[PBEsol] K3GaP2 (C2/c): cell volume V = 856.4 Å³, number of formula units Z = 4
[PET-OMat-S (machine-learned potential)] Sc5Cr (Cmmm) (remark: not the ground state): unit cell volume (Z = 2) = 270.5 Å³
[r2SCAN+U] NaGdCu6O8 (Pm-3): cell volume (16 atoms) = 171.5 Å³
[r2SCAN+U] Li3W(PO4)2 (C2/m): cell volume (Z = 2) = 283.1 Å³
[r2SCAN] bcc molybdenum: cell volume V = 31.35 Å³, number of atoms in the cell = 2
[r2SCAN] CdHgZnTe3 (Imm2): cell volume V (12 atoms) = 395.8 Å³, volume per atom = 32.98 Å³
[HSE06] MgZnYSi2 (Pmmm): cell volume = 93.63 Å³, number of formula units Z = 1
[r2SCAN+rVV10] NaTl2TaTe4 (I-42m): volume of the conventional unit cell (Z = 2) = 545.4 Å³, volume per atom = 34.09 Å³
[PBEsol] Ag2FeSnS4 (Pmn2_1) (remark: not the ground state): volume of the conventional unit cell (Z = 2) = 351.3 Å³
[HSE06] Cu2CdSiTe2S2 (C2): unit-cell volume = 376.5 Å³, number of formula units Z = 2
[PBEsol] Cu2AuAl (P4/mmm): unit-cell volume (4 atoms) = 54.09 Å³
[r2SCAN+rVV10] Na2BaCdBi2 (Pmc2_1): volume of the unit cell = 389.3 Å³, number of formula units Z = 2
[PET-OMat-S+D3(BJ) (machine-learned potential)] KBeBr3 (Cmc21) (remark: doubtful: it relaxed to a cell whose proportions differ from the given one's by over 8%): volume of the conventional unit cell (Z = 4) = 576.9 Å³
[r2SCAN+U] Fe2Al2Sb2O9 (Pbam): unit cell volume (Z = 2) = 383.7 Å³
[PET-OMAD-S (machine-learned potential)] TiNbC2 (P-6m2): volume of the conventional unit cell = 49.95 Å³, number of formula units Z = 1
[WC] Rb2LaBiSe4 (P2/m): cell volume = 260.9 Å³, number of atoms in the cell = 8
[PBEsol] CsIF (I4/mmm): unit cell volume (Z = 4) = 397.4 Å³
[MACE-MPA-0 (machine-learned potential)] Cu2ZnSnS2Se2 (C2): cell volume (16 atoms) = 353.7 Å³
[PBE] Y2PTe2O (P-3m1): volume of the unit cell (6 atoms) = 129.3 Å³
[MACE-MPA-0 (machine-learned potential)] FeAgGa2 (Amm2): cell volume V (8 atoms) = 123.4 Å³, volume per atom = 15.42 Å³
[HSE06] MgCd5Se4Te2 (P3m1): volume of the unit cell (12 atoms) = 367.7 Å³, volume per atom = 30.64 Å³
[HSE06] Sn3P4 (P-43m): unit-cell volume (Z = 1) = 174.9 Å³
[optPBE-vdW] Hf2VTiO8 (C222): volume of the unit cell (24 atoms) = 307.5 Å³, volume per atom = 12.81 Å³
[MACE-MPA-0 (machine-learned potential)] In3Ni2 (P-3m1): unit cell volume (Z = 1) = 91.34 Å³